Task: estimate the r²SCAN result for Pd2MnAl (space group P4/mmm).
Answer: L* 79, a* (CIELAB colour) 1, color parameter b* -1 and C* 1

Task: estimate the r²SCAN result for Mg3Au (space group P63/mmc).
Answer: L* 85, a* (CIELAB colour) 1, color parameter b* -3 and C* 3

Q: What does r²SCAN give for tetragonal Sb4Ta5 (space group I4/m, tetragonal)?
A: The L* is 75, the a* (CIELAB colour) is 1, the color parameter b* is 4 and the C* is 4.

Q: What does r²SCAN give for tetragonal Au4In3SnSr2 (space group P-4m2, tetragonal)?
A: The L* is 86, the a* (CIELAB colour) is -1, the color parameter b* is 8 and the C* is 8.

Task: estimate the r²SCAN result for monoclinic Pd4PtTi2 (space group C2/m, monoclinic).
Answer: L* 80, a* (CIELAB colour) 1, color parameter b* -2 and C* 2

Task: estimate the r²SCAN result for orthorhombic B2Ni5Zn2 (space group Cmce, orthorhombic).
Answer: L* 79, a* (CIELAB colour) 0.00, color parameter b* 3 and C* 3

Q: What does r²SCAN give for orthorhombic AuCaSi (space group Pnma, orthorhombic)?
A: The L* is 70, the a* (CIELAB colour) is 1, the color parameter b* is -8 and the C* is 8.

Task: estimate the r²SCAN result for tetragonal Mn2PtTa (space group P4/mmm, tetragonal).
Answer: L* 81, a* (CIELAB colour) -2, color parameter b* 3 and C* 3

Task: estimate the r²SCAN result for tetragonal GaIn3 (space group P4/mmm, tetragonal).
Answer: L* 96, a* (CIELAB colour) 0.00, color parameter b* 0.00 and C* 1

Task: estimate the r²SCAN+rVV10 result for monoclinic CuSbSe3Tl (space group P21/m, monoclinic).
Answer: L* 70, a* (CIELAB colour) 1, color parameter b* -4 and C* 4

Q: What does r²SCAN give for hexagonal Al3Co2NiZr3 (space group P-62m, hexagonal)?
A: The L* is 82, the a* (CIELAB colour) is 1, the color parameter b* is 4 and the C* is 4.

Task: estimate the r²SCAN result for cubic BMg8Ni4 (space group Fd-3m, cubic).
Answer: L* 86, a* (CIELAB colour) -2, color parameter b* 2 and C* 3

Task: estimate the r²SCAN result for monoclinic Cu2La2Zn (space group C2/c, monoclinic).
Answer: L* 85, a* (CIELAB colour) -3, color parameter b* 9 and C* 9

Q: What does r²SCAN give for cubic Li2PtSb (space group F-43m, cubic)?
A: The L* is 51, the a* (CIELAB colour) is 40, the color parameter b* is -8 and the C* is 41.

Q: What does r²SCAN give for tetragonal AuCa5Ga4 (space group P4/mmm, tetragonal)?
A: The L* is 84, the a* (CIELAB colour) is 1, the color parameter b* is 13 and the C* is 13.

Q: What does r²SCAN give for Sc2RuInC (space group P4/mmm)?
A: The L* is 74, the a* (CIELAB colour) is 6, the color parameter b* is 0.00 and the C* is 6.

Task: estimate the r²SCAN result for orthorhombic Al6Cu5Pt (space group Immm, orthorhombic).
Answer: L* 86, a* (CIELAB colour) 1, color parameter b* -1 and C* 1

Task: estimate the r²SCAN result for La2Ga3 (space group Cmcm).
Answer: L* 76, a* (CIELAB colour) -2, color parameter b* 3 and C* 4

Q: What does r²SCAN give for rhombohedral Co3Fe4 (space group R3m, rhombohedral)?
A: The L* is 79, the a* (CIELAB colour) is 0.00, the color parameter b* is 2 and the C* is 2.

Q: What does r²SCAN give for tetragonal Ir5MgNb4 (space group P4/mmm, tetragonal)?
A: The L* is 80, the a* (CIELAB colour) is -3, the color parameter b* is -2 and the C* is 3.

Q: What does r²SCAN give for tetragonal AuPtW (space group P4/nmm, tetragonal)?
A: The L* is 84, the a* (CIELAB colour) is 2, the color parameter b* is 6 and the C* is 6.

Q: What does r²SCAN give for SrAu3Al3 (space group Pmmn)?
A: The L* is 81, the a* (CIELAB colour) is 9, the color parameter b* is 11 and the C* is 14.

Task: estimate the r²SCAN result for tetragonal CeMg (space group P4/mmm, tetragonal).
Answer: L* 79, a* (CIELAB colour) 0.00, color parameter b* 2 and C* 2

Q: What does r²SCAN+rVV10 give for GaHf2Te4 (space group C2/m)?
A: The L* is 66, the a* (CIELAB colour) is 6, the color parameter b* is 10 and the C* is 11.